PET-OMat-S (machine-learned potential) run on monoclinic NaAlSe2 (sodium aluminum selenide) (C2) finished: heat of formation = -1.0 eV per atom
r²SCAN+rVV10 run on tetragonal Hf-Ti-Mo-Pd compound HfTiMoPd (P4mm) finished: heat of formation = -0.4 eV per atom
r2SCAN run on monoclinic Sr-Tl-In compound Sr8TlIn2 (C2/m) finished: heat of formation = -0.4 eV per atom
LDA run on inverse Heusler FeGaMn2 (F-43m) (remark: doubtful) finished: heat of formation = -0.1 eV per atom
r²SCAN+rVV10 run on monoclinic Sr3Ag2As4 (strontium silver arsenide) (C2/m) finished: heat of formation = -0.8 eV per atom
AM05 run on trigonal Cd4S3Te3Zn2 (P3m1) (remark: doubtful: it includes the strain energy of another functional's geometry) finished: heat of formation = -0.4 eV per atom
r2SCAN run on cubic Sr-In-Sn compound SrInSn4 (F-43m) finished: heat of formation = -0.2 eV per atom
HSE06 run on hexagonal Ca3OSi (P63/mmc) finished: heat of formation = -1.5 eV per atom
r²SCAN+rVV10 run on monoclinic CsPdPaSe3 (cesium palladium protactinium selenide) (P21/m) finished: heat of formation = -1.4 eV per atom
r²SCAN+rVV10 run on monoclinic C14H14ClN3O2 (P21) finished: heat of formation = -0.1 eV per atom
LDA run on tetragonal As4MgSi2Zn (I-4) finished: heat of formation = -0.2 eV per atom
AM05 run on tetragonal Ba-La-Cd compound BaLa2Cd (P4mm) finished: heat of formation = -0.1 eV per atom